Computed values

With PET-OMAD-S (machine-learned potential), we obtain for 2H-silicon carbide (space group P6$_{3}$mc) a cell volume (Z = 2) of 41.42 Å³.
With PBEsol, we obtain for SrPd$_{2}$Si$_{2}$ (space group P4/nmm) a unit-cell volume of 180.6 Å³, a number of atoms in the cell of 10 and a volume per atom of 18.06 Å³.
Calculations on tetragonal SrC2 (space group I4/mmm) with r2SCANh yield a cell volume V of 114.2 Å³, a number of formula units Z of 2 and a volume per atom of 19.04 Å³.
Calculations on Mg$_{4}$MnN$_{4}$ (space group P-43m) with PBEsol yield a unit cell volume (Z = 1) of 109.6 Å³.
With PET-OMAD-S (machine-learned potential), we obtain for HfNb$_{2}$Mo$_{3}$N$_{6}$ (space group P3m1) a cell volume (Z = 1) of 122.9 Å³.
With PET-OMat-S (machine-learned potential), we obtain for Ru2Al9 (space group P21/c) a unit cell volume of 362.7 Å³, a number of formula units Z of 2 and a volume per atom of 16.49 Å³.
Calculations on YInN2 (space group R-3m) with PBE yield a cell volume (hexagonal axes) of 166.7 Å³, a number of atoms in the cell of 12 and a volume per atom of 13.89 Å³.
Calculations on LiSnBi (space group R-3m) with mBEEF yield a cell volume V (hexagonal axes, Z = 6) of 486.7 Å³ and a volume per atom of 27.04 Å³.
With HSE06, we obtain for Cu$_{2}$CrO$_{5}$ (space group C2/c) a volume of the unit cell of 372.5 Å³, a number of formula units Z of 4 and a volume per atom of 11.64 Å³.
Calculations on Sc2In2C (space group R-3m) with r2SCAN+SOC yield a unit cell volume (hexagonal axes) of 302.8 Å³ and a number of atoms in the cell of 15.
Calculations on YMn₂Ni₃ intermetallic (space group P6/mmm, no. 191) with PBE yield a volume of the unit cell (Z = 3) of 268.7 Å³.
Calculations on CdAt$_{2}$ (space group R-3m) with HSE06+D3 yield a cell volume V (hexagonal axes) of 358.3 Å³ and a number of atoms in the cell of 9.